r2SCAN meta-GGA run on Ca2Pt4SnSi3 [P-4m2] finished: C11 = 181 GPa, C12 = 75.4 GPa, C13 = 120 GPa, C33 = 200 GPa, C44 = 48.4 GPa, C66 = 15.8 GPa
r2SCAN meta-GGA run on Ba4SrZn5 [P4/mmm] finished: heat of formation = -0.16 eV/atom
DFT (PBEsol) run on TlAsTe2 [R-3m] (remark: doubtful: it relaxed to a cell whose proportions differ from the given one's by over 8%) finished: bulk modulus B = 40 GPa
r2SCAN meta-GGA run on Hf3ZrC2Sb2 [P3m1] finished: electric field gradient (EFG) Vzz at zirconium nuclei = 2.61 ×10²¹ V/m², electric field gradient asymmetry η at the zirconium nucleus = 0.00, magnitude of e²qQ/h at the Zr site = 11.1 MHz, frequency of the uppermost Zr NQR line = 3.34 MHz
r2SCAN meta-GGA run on Zn3AsP [P2_1/m] finished: average Bader charge of Zn = 0.63 e, average Bader charge of As = -0.95 e, average Bader charge of P = -0.95 e
r²SCAN + SOC run on Rb2Al2O(AsO4)2 [P-1] finished: valence-band spin splitting = 0.00 meV, α (VB spin splitting) = 0.00 eV Å, spin splitting ΔCB = 0.00 meV, conduction band spin splitting parameter αc = 0.00 eV Å
PET-MAD-S 1.6 (machine-learned potential) run on KCdF2Br [P4/mmm] finished: elastic stiffness constant C44 = 6.81 GPa, Poisson's ratio νH in the Hill approximation = 0.334
r2SCAN meta-GGA run on K3RuO4F [I4/mcm] finished: largest on-site spin moment (sphere-integrated) = 0.80 μ_B
DD-RSH-CAM run on tetradymite-type Sb2Te2Se, H interstitial (H_i) finished: ε(+1/0) − Ev = 0.21 eV, Ec − ε(+1/0) = 0.00 eV
r2SCAN meta-GGA run on RbCN5O3 [P2_1/c] finished: V/N = 13.9 Å3/atom
r2SCAN meta-GGA run on Li5MgIn2 [R-3m], spin-orbit: if heavy finished: 300 K resistivity of 8-nm-wide square nanowires from r2SCAN, corrected for spin-orbit interaction where applicable = 22.9 μΩ cm
DFT-LDA run on Cd3ZnSeTe3 [P3m1] finished: 50th-percentile optical transition energy = 4.072 eV